Compound	Symmetry	Theory	Remark	Total magnetic moment [μB/formula unit]
CuNiMnO$_4$	Imma	r²SCAN+U	-	4.00
Cs$_2$CuNiF$_6$	P4/mmm	DFT (r2SCAN)	-	0.00
Ca2Pd2In	C2/c	r²SCAN+rVV10	-	0.00
Li2Y3CuGe3	R3m	DFT (r2SCAN)	-	0.00
monoclinic Na$_3$ScF$_6$	-	r²SCAN+rVV10	-	0.00
MnNiCl$_6$	P$\bar{3}$1m	rev-vdW-DF2	another spin order may be lower	5.00
Rb$_2$CuNiCl$_6$	P$\bar{3}$m1	hybrid DFT (HSE06)	another spin order may be lower	3.0
CaSm3H6	R-3m	DFT (PBE)	4f moments left out	0.00
ScInGaCrO$_6$	R3	AM05	another spin order may be lower	3.0
W$_2$MoVTe$_8$	P3m1	PBEsol+SOC	another spin order may be lower	0.90
Ba$_5$In$_3$HfTa$_3$O$_{18}$	P2/m	DFT (r2SCAN)	-	0.00
TiTaNiAl$_5$	P4/mmm	WC	another spin order may be lower	0.92
La$_6$TcBr$_{10}$	P$\bar{1}$	r²SCAN+rVV10	-	0.00
Ti$_9$MnO$_{20}$	C2/m	PBE+U	another spin order may be lower	3.0
CrIrPd6	P4/mmm	AM05	doubtful; another spin order may be lower	1.90
LiBBr4	Cmcm	rev-vdW-DF2	-	0.00
NaGd$_4$FeO$_8$	Cmmm	PBE+U	-	0.00
Mo32OS63	P3m1	r²SCAN+rVV10	-	0.00
Co$_9$Cu$_5$	P3m1	DFT (r2SCAN)	another spin order may be lower	15.98
Hf3Te2S2Br4	C2/m	r²SCAN+rVV10	-	0.00
LuTa$_3$O$_9$	P2$_1$/m	DFT (r2SCAN)	-	0.00
BaTi$_6$O$_{12}$	R$\bar{3}$	DFT (r2SCAN)	-	0.00
Sr$_{15}$In$_2$Sn$_{15}$O$_{32}$	Amm2	HSE06+D3	-	0.00
Mg$_2$Ta$_2$W$_3$N$_8$	Cmcm	DFT (r2SCAN)	-	0.00